Calculated properties

When La2OSeF2 (R-3m) is calculated with r2SCAN, the frequency of the lowest Γ-point optical mode (negative values denote imaginary frequencies) is 54.75 1/cm. When electrons in Y4C7 (P21/c) is calculated with HSE06 + SOC, the thermoelectric power (TEP) at 300 K with doping of 1e+18 per cubic centimetre is -379 μV/K, the thermoelectric power (TEP) at 300 K with doping of 1e+19 per cubic centimetre is -192 μV/K and the thermoelectric power (TEP) at 300 K with doping of 1e+20 per cubic centimetre is -59 μV/K. When InFeF6 (No. 2) is calculated with PBEsol+U, the largest single-site spin moment (m_max) is 4.422 μ_B. We ran r2SCAN on TiNbPtAl (No. 47) and found that its CIE 1976 lightness is 78, its color coordinate a* is 5, its CIE 1976 b* coordinate is 3 and its colour coordinate C* (CIELAB) is 6. When CaRh2GaGe (I4mm) is calculated with r2SCAN, the ρλ along the worst axis is 17.5 ×10⁻¹⁶ Ω m². When BaNa2Y (No. 123) (using the BaCa2Y cell parameters) is calculated with r2SCAN, the frequency of the lowest Γ-point optical mode (negative values denote imaginary frequencies) is 40.10 1/cm. When hexagonal Pt2Ge(10-10) deposited on cubic NdTe(100) is calculated with r2SCAN+rVV10, the work of separation is 2.20 J/m^2, the shortest nearest-neighbour distance across the interface is 2.88 angstrom and the contact potential is 1.94 eV. When NbTe2 (P63/mmc) is calculated with vdW-DF2, the density of electronic states g(E) within roughly 0.4 eV on either side of the Fermi level is 0.684 states/eV per atom. We ran r2SCAN+rVV10 on rhombohedral MgTiO3(10-14) deposited on cubic BaZrO3(110) and found that its work of separation is 1.39 J/m^2, its shortest nearest-neighbour distance across the interface is 1.78 angstrom and its interfacial dipole shift is 0.820 eV. We ran r2SCAN on SrCuGaAl (No. 160) and found that its bandwidth of hyperbolic dispersion is 0.00 eV and its average interband ε₂ between 800 and 2500 nm is 22. When Ag2HfCl2Br4 (No. 12) is calculated with SevenNet-l3i5 (machine-learned potential), the frequency of the lowest Γ-point optical mode (negative values denote imaginary frequencies) is 20.40 1/cm. When RhCuZn6 (Pmm2) is calculated with r2SCAN, the compression modulus is 130 GPa. We ran r2SCAN on a self-trapped electron in SrAs2O6 (P-31m) and found that its trapping energy E_trap is 0.39 eV, its E_c − E_t is 2.08 eV, its lattice deformation energy is 1.69 eV and its activation energy for hopping is 0.39 eV. When free carriers (electrons) in BaGeTeO6 (No. 149) is calculated with HSE06 + SOC, the thermoelectric power (TEP) at 600 K with doping of 1e+18 per cubic centimetre is -491 μV/K, the thermoelectric power (TEP) at 600 K with doping of 1e+19 per cubic centimetre is -296 μV/K and the thermoelectric power (TEP) at 600 K with doping of 1e+20 per cubic centimetre is -123 μV/K. When TbN (Fm-3m) (at 300 K) is calculated with r2SCAN, the phonon thermal conductivity (κ_ph) is 17 W m⁻¹ K⁻¹, the lattice thermal conductivity without isotope scattering is 17 W m⁻¹ K⁻¹, the lattice thermal conductivity κ_L for 100 nm grains is 13 W m⁻¹ K⁻¹, the thermal diffusivity of the lattice is 7.4 mm²/s, the C_V is 2.36 MJ/(m³ K) and the anharmonic phonon line width in % of frequency (heat-capacity-weighted average) is 1.9. When BaCaAu2Ge2 (No. 164) is calculated with r2SCAN, the rigidity modulus is 33.0 GPa, the tensile modulus is 84.1 GPa, the Poisson's ratio ν is 0.27, the ρ_calc is 8.19 g/cm³, the bulk modulus −V(∂P/∂V) is 58.9 GPa and the Ranganathan–Ostoja-Starzewski anisotropy index is 0.78.